r²SCAN run on Ag2GeHgS4 (Pc) (remark: signs depend on the cell's orientation) finished: r11^el = 3.83 pm/V, r21^el = -1.51 pm/V, r23^el = 3.20 pm/V, r13^el = -2.38 pm/V, r62^el = -1.44 pm/V, r42^el = 3.24 pm/V
r2SCAN and r2SCAN+rVV10 run on ordered Mg0.5Zn0.5Se (Pmn21) (remark: signs depend on the cell's orientation) finished: r33^el = 1.49 pm/V, r13^el = -0.86 pm/V, r51^el = -0.85 pm/V, r23^el = -0.66 pm/V, r42^el = -0.64 pm/V
r2SCAN and r2SCAN+rVV10 run on Mg3SSe2 (Cc) (remark: signs depend on the cell's orientation) finished: r21^el = 0.49 pm/V, r33^el = 0.71 pm/V, r62^el = 0.49 pm/V, r11^el = -0.49 pm/V, r13^el = -0.35 pm/V, r23^el = -0.35 pm/V
r²SCAN run on vanadium dioxyfluoride (Cc) (remark: signs depend on the cell's orientation) finished: r33^el = 6.40 pm/V, r31^el = -0.70 pm/V, r53^el = 0.23 pm/V, r51^el = 2.03 pm/V, r23^el = 2.20 pm/V, r42^el = 2.17 pm/V
r²SCAN run on Ca2ZrSnO6 (R3) (remark: signs depend on the cell's orientation) finished: r33^el = 0.63 pm/V, r22^el = -0.28 pm/V, r11^el = 0.02 pm/V, r13^el = 0.00 pm/V, r51^el = 0.00 pm/V, r41^el = 0.00 pm/V
r2SCAN and r2SCAN+rVV10 run on ZnInAlTe4 (I-4) (remark: signs depend on the cell's orientation) finished: r41^el = 4.09 pm/V, r63^el = 4.09 pm/V, r51^el = -0.06 pm/V, r13^el = -0.06 pm/V
r²SCAN run on ordered FeAs0.5P1.5 (Pm) (remark: signs depend on the cell's orientation) finished: r11^el = -1.00 pm/V, r21^el = -0.19 pm/V, r31^el = -0.23 pm/V, r13^el = -0.30 pm/V, r33^el = -0.09 pm/V, r62^el = -0.18 pm/V
r²SCAN run on BaPt2S3 (P41212) (remark: signs depend on the cell's orientation) finished: r41^el = 0.00 pm/V
r2SCAN and r2SCAN+rVV10 run on MgTe3Zn2 (Cc) (remark: signs depend on the cell's orientation) finished: r33^el = 3.54 pm/V, r11^el = -2.39 pm/V, r62^el = 2.39 pm/V, r21^el = 2.40 pm/V, r42^el = -1.71 pm/V, r23^el = -1.73 pm/V
r²SCAN run on N8Si5Sr2 (Pmn21) (remark: signs depend on the cell's orientation) finished: r23^el = 0.19 pm/V, r13^el = 0.39 pm/V, r33^el = -0.02 pm/V, r42^el = 0.20 pm/V, r51^el = 0.39 pm/V
r²SCAN run on Sc2(SeO3)3·3H2O (R3c) (remark: signs depend on the cell's orientation) finished: r33^el = 1.21 pm/V, r13^el = -0.36 pm/V, r51^el = -0.35 pm/V, r22^el = 0.10 pm/V
r²SCAN run on B6O13Zn4 (I-43m) (remark: signs depend on the cell's orientation) finished: r41^el = -0.35 pm/V
r²SCAN run on GeO5Sn3 (P21) (remark: signs depend on the cell's orientation) finished: r63^el = -0.34 pm/V, r61^el = -0.09 pm/V, r41^el = -0.34 pm/V, r43^el = 0.04 pm/V, r22^el = 0.16 pm/V, r52^el = -0.34 pm/V
r2SCAN and r2SCAN+rVV10 run on AgAlSnTe4 (I-4) (remark: signs depend on the cell's orientation) finished: r41^el = -6.44 pm/V, r63^el = -6.61 pm/V, r51^el = 1.59 pm/V, r13^el = 1.63 pm/V
r²SCAN run on O4PbSiSr (P212121) (remark: signs depend on the cell's orientation) finished: r63^el = 0.49 pm/V, r41^el = 0.47 pm/V, r52^el = 0.47 pm/V
r²SCAN run on B2BiFO4 (P32) (remark: signs depend on the cell's orientation) finished: r33^el = -1.15 pm/V, r22^el = 0.76 pm/V, r51^el = 0.45 pm/V, r13^el = 0.47 pm/V, r41^el = 0.00 pm/V, r11^el = -0.15 pm/V
r²SCAN run on sodium bromate (P213) (remark: signs depend on the cell's orientation) finished: r41^el = -0.24 pm/V
r²SCAN run on AsPPt (P213) (remark: signs depend on the cell's orientation) finished: r41^el = 0.25 pm/V
r2SCAN and r2SCAN+rVV10 run on 3R-indium monoselenide (remark: signs depend on the cell's orientation) finished: r22^el = -2.86 pm/V, r33^el = -1.06 pm/V, r51^el = -0.02 pm/V, r13^el = -0.02 pm/V
r²SCAN run on CdBeSe2 (Pmc21) (remark: signs depend on the cell's orientation) finished: r33^el = -2.14 pm/V, r23^el = 1.12 pm/V, r42^el = 1.13 pm/V, r51^el = 0.37 pm/V, r13^el = 0.39 pm/V
r2SCAN and r2SCAN+rVV10 run on Ag2BaS3SeSn (P1) (remark: signs depend on the cell's orientation) finished: r43^el = 0.95 pm/V, r53^el = 0.53 pm/V, r22^el = -0.77 pm/V, r11^el = -0.67 pm/V, r32^el = 0.83 pm/V, r21^el = 0.56 pm/V
r²SCAN run on zinc succinate (C2) (remark: signs depend on the cell's orientation) finished: r41^el = -0.13 pm/V, r43^el = 0.48 pm/V, r22^el = 0.35 pm/V, r32^el = 0.49 pm/V, r63^el = -0.20 pm/V, r12^el = -0.49 pm/V
r2SCAN and r2SCAN+rVV10 run on arsenic pentaselenide (Fdd2) (remark: signs depend on the cell's orientation) finished: r51^el = 2.49 pm/V, r42^el = -3.26 pm/V, r23^el = -3.23 pm/V, r13^el = 2.13 pm/V, r33^el = 1.44 pm/V
r²SCAN run on silver indium sulfide (Pna21) (remark: signs depend on the cell's orientation) finished: r33^el = -1.38 pm/V, r23^el = 0.55 pm/V, r13^el = 0.52 pm/V, r51^el = 0.51 pm/V, r42^el = 0.54 pm/V
r²SCAN run on ordered CuGaSe1.5S0.5 (C2) (remark: signs depend on the cell's orientation) finished: r43^el = -2.08 pm/V, r32^el = -2.04 pm/V, r63^el = -1.71 pm/V, r12^el = 1.56 pm/V, r52^el = -1.69 pm/V, r41^el = -1.70 pm/V
r2SCAN and r2SCAN+rVV10 run on HgCd2SeS2 (Cmc21) (remark: signs depend on the cell's orientation) finished: r33^el = 3.02 pm/V, r23^el = -1.66 pm/V, r42^el = -1.63 pm/V, r13^el = -1.62 pm/V, r51^el = -1.59 pm/V
r2SCAN and r2SCAN+rVV10 run on Sr4BiAsO (I4mm) (remark: signs depend on the cell's orientation) finished: r13^el = 0.52 pm/V, r51^el = 0.56 pm/V, r33^el = -0.85 pm/V
r²SCAN run on sodium trithiophosphate (Cmc21) (remark: signs depend on the cell's orientation) finished: r51^el = -1.03 pm/V, r42^el = -0.50 pm/V, r13^el = -0.86 pm/V, r23^el = -0.43 pm/V, r33^el = 0.34 pm/V
r²SCAN run on Na2ZnGeO4 (Pc) (remark: signs depend on the cell's orientation) finished: r11^el = 0.33 pm/V, r31^el = -0.08 pm/V, r53^el = -0.08 pm/V, r62^el = 0.06 pm/V, r13^el = -0.12 pm/V, r42^el = 0.15 pm/V
r2SCAN and r2SCAN+rVV10 run on ordered CdTe0.75Se0.25 (P-43m) (remark: signs depend on the cell's orientation) finished: r41^el = 4.47 pm/V